1. Co2FeSi [P42/mmc]: BEEF-vdW cell volume 178.3 Å³, number of formula units Z 4
2. monoclinic Cu₂GeS₃: rev-vdW-DF2 cell volume 446.4 Å³, number of formula units Z 4, volume per atom 18.60 Å³